Calculated properties

According to r2SCAN, BaAg5Al7 (space group Imm2) has a ⟨q_Bader⟩(Ba) of 1.09 e, a ⟨q_Bader⟩(Ag) of -0.89 e and a ⟨q_Bader⟩(Al) of 0.48 e.
At the r2SCAN+U level, CsRa2Cr2F11 (space group I4/mmm) shows a magnetization M of 0.00 μB per atom.
According to HSE06, Ag4SiGeS6 (space group P1) has a computed bandgap of 2.02 eV.
According to r2SCAN, Ni61Al25Nb9Ta5 metallic glass (remark: a learned potential made the glass; some cells are partly ordered; not converged) has a Seebeck coefficient at 300 K of 2.7 μV K⁻¹.
According to r2SCAN+U+rVV10, Cs2TlWCl6 (space group Fm-3m) has an atomic volume of 32.2 A^3/atom.
According to rigid-ion Morse (force field), anatase-type ZrO2 (+2.4% biaxial strain in the (110) plane, other dimensions held) has an E_strain of 19.98 meV/atom and an avg. in-plane stress (+ = tension) of 8.898 GPa.
According to r2SCAN, ScMnCu4 (space group F-43m) has a heat of formation of -0.17 eV atom⁻¹.
According to r2SCAN+rVV10 shifted to the HSE06 gap, Ce(SO4)2·4H2O (space group Fddd) has a refractive index at 589 nm for light polarized along a of 1.82, an index of refraction along b at a wavelength of 589 nm of 2.09 and an index of refraction for c-polarized light (589 nm) of 1.87. Experiment gives Ce(SO4)2(H2O)4 (phase not stated) a refractive index of 1.784 (at 589 nm, greatest principal value) and a refractive index of 1.784 (single crystal, greatest principal value, orange form).
At the r2SCAN+rVV10 level, Ba3Bi2 (space group P-3m1) (at 600 K) shows a phonon frequency below which 50% of the heat is carried for a grain size of 100 nm of 29 cm⁻¹ and a phonon frequency below which 90% of the heat is carried for a grain size of 100 nm of 67 cm⁻¹.
At the r2SCAN level, YPt2CuSi2 (space group P-3m1) shows an electric field gradient (EFG) Vzz at yttrium nuclei of -1.98 ×10²¹ V/m², an EFG asymmetry parameter η at the Y site of 0.00, an electric field gradient (EFG) Vzz at copper nuclei of 1.91 ×10²¹ V/m², an EFG asymmetry parameter η at the Cu site of 0.00, a magnitude of e²qQ/h at the Cu site of 10.2 MHz and a highest-frequency Cu NQR line of 5.09 MHz.
According to r2SCAN, a (10-10)-oriented surface of Li3PrBi2 (space group P-3m1) (outermost layer Li (out of LiBi), subsurface Bi (out of LiBi) and LiPr) has an isotropic surface stress f (tensile positive) of 0.6 N/m.
At the HSE06 level, N on O's site in TbPO4 (space group I41/amd) (remark: 4f levels left out) shows a (+/0) charge transition level above the VBM of 1.38 eV, a (+/0) charge transition level below the CBM of 6.50 eV, a (0/-) charge transition level above the VBM of 2.82 eV and a (0/-) charge transition level below the CBM of 5.06 eV.
At the r2SCAN and HSE06 level, ZnMnS2 (space group P3m1) shows a longitudinal piezoelectric e constant maximised over direction of 0.19 C/m2, a maximum longitudinal piezoelectric strain coefficient of 3.2 pC/N, a maximum shear piezoelectric coefficient d of 6.2 pC/N, an unsigned hydrostatic piezo coefficient dh of 0.6 pC/N, a longitudinal piezoelectric g constant maximised over direction of 44.7 mV m/N and a max. thickness-mode k² of 0.4 %.
At the r2SCAN level, BaCuAlGe2 (space group I-4m2) shows an unscreened plasma frequency of 2.72 eV, an RMS Fermi velocity of 5.09 ×10⁵ m/s, a ρλ of 36.2 ×10⁻¹⁶ Ω m², a plasma frequency along the direction where it is lowest of 2.36 eV, a largest intraband plasma frequency of 2.89 eV and a ρ0λ along the best axis of 33.1 ×10⁻¹⁶ Ω m².
At the r2SCAN level, Ca5Sn (space group Cmmm) shows an unscreened plasma frequency of 2.61 eV, an RMS Fermi velocity of 3.98 ×10⁵ m/s, a ρλ of 31.0 ×10⁻¹⁶ Ω m², a plasma frequency along the direction where it is lowest of 2.58 eV, a largest intraband plasma frequency of 2.66 eV and a ρ0λ along the best axis of 26.8 ×10⁻¹⁶ Ω m².
At the r2SCAN+rVV10 shifted to the HSE06 gap level, NaAt·2H2O (space group P-1) shows a long-wavelength limit of the optical refractive index n∞ of 1.72, an optical dielectric constant of 2.97, a real refractive index (589 nm) of 1.77, a long-wavelength Δn of 0.036, a birefringence at 589 nm of 0.043 and an Abbe number Vd of 23.
According to r2SCAN+U, AgCu2TeO6 (space group C2/c) has a ⟨q_Bader⟩(Ag) of 1.01 e, a ⟨q_Bader⟩(Cu) of 1.24 e, a ⟨q_Bader⟩(Te) of 3.33 e and a ⟨q_Bader⟩(O) of -1.14 e.
At the HSE06 level, Tl2VSCl5 (space group I4mm) (+1% biaxial strain in the (001) plane) shows a strain perpendicular to the (001) plane of -1.219 %.
According to r2SCAN, BaSnO3 (space group P63/mmc) has a density ρ of 7.02 g/cc, an energy above the lowest-energy combination of other phases of 18 meV/atom and a cohesive energy per atom of 5.21 eV atom⁻¹. Experimentally, BaSnO3 (cubic perovskite, Pm-3m) has a density of 7.23 g/cm³ (calculated from measured lattice constant).
According to PBEsol, NaTi2Cl6 (space group P-31m) (remark: doubtful: it relaxed to a cell whose proportions differ from the given one's by over 8%) has an atomic volume of 22.9 A^3/atom.
According to r2SCAN, a (100)-oriented surface of SrCaZnIn (space group F-43m) (outermost layer half a plane of SrCa, subsurface ZnIn) has a displacement of surface strontium atoms away from the middle of the slab of -0.45 Å and a displacement of surface calcium atoms away from the middle of the slab of -0.07 Å.
According to r2SCAN, a (11-23)-oriented surface of Lu2FeAl3 (space group R-3m) has a vacuum work function of 3.76 eV.
According to r2SCAN, SrAl2(P2O7)2 (space group P-1) has an elastic tensor component C24 of 20.3 GPa, an elastic tensor component C25 of -22.2 GPa, an elastic tensor component C26 of 3.5 GPa, an elastic tensor component C34 of -15.4 GPa, an elastic tensor component C35 of -1.1 GPa and an elastic tensor component C36 of 16.9 GPa.
According to r2SCAN, RhSnS (space group P21/c) has an elastic tensor component C46 of -18.3 GPa.